DFT results

Compound, Symmetry, Method, Result
Mg6AuAl2, "P-62m, #189", DFT (r2SCAN), G 27.3 GPa; E 70.1 GPa; Poisson's ratio (μ) 0.29; density 3.67 g/cm^3; bulk modulus B 52.7 GPa; universal anisotropy 0.57
C15 LaMg2, -, DFT-PBEsol, G 19 GPa; E 49 GPa
C6H14O6, "P2_1, #4", r²SCAN+rVV10, G 9.7 GPa; E 25.6 GPa; Poisson's ratio (μ) 0.32; density 1.59 g/cm^3; bulk modulus B 22.6 GPa; universal anisotropy 1.9
CaAgI3, "R-3, #148", DFT (r2SCAN), G 6 GPa; E 18 GPa
CaLaFeVO6, "Pc, #7", r²SCAN+U, G 87.8 GPa; E 227 GPa; Poisson's ratio (μ) 0.29; density 5.49 g/cm^3; bulk modulus B 182 GPa; universal anisotropy 0.06
Mg7In, I4/mmm, DFT (r2SCAN), G 23.5 GPa; E 59.3 GPa; Poisson's ratio (μ) 0.26; density 2.63 g/cm^3; bulk modulus B 41.7 GPa; universal anisotropy 0.17
ordered Sr0.5Ca0.5YSe2, "P2/m, #10", r²SCAN+rVV10, G 41.8 GPa; E 104 GPa; Poisson's ratio (μ) 0.24; density 5.06 g/cm^3; bulk modulus B 66.8 GPa; universal anisotropy 1.3
SrLaAg2Ge2, "P-3m1, #164", DFT (r2SCAN), G 28.6 GPa; E 74.2 GPa; Poisson's ratio (μ) 0.30; density 6.51 g/cm^3; bulk modulus B 56.8 GPa; universal anisotropy 0.57
Ca6Mg23, "Fm-3m, #225", DFT (r2SCAN), G 19.9 GPa; E 49.6 GPa; Poisson's ratio (μ) 0.25; density 1.72 g/cm^3; bulk modulus B 32.9 GPa; universal anisotropy 0.95
Nb5Bi4, "I4/m, #87", DFT (r2SCAN), G 33 GPa; E 88 GPa
Sc4Os7Ge6, "Im-3m, #229", DFT (r2SCAN), G 91.0 GPa; E 237 GPa; Poisson's ratio (μ) 0.30; density 12 g/cm^3; bulk modulus B 200 GPa; universal anisotropy 0.11
NaBa3IrO6, R-3c, DFT (r2SCAN), G 44.2 GPa; E 115 GPa; Poisson's ratio (μ) 0.30; density 6.80 g/cm^3; bulk modulus B 93.4 GPa; universal anisotropy 0.07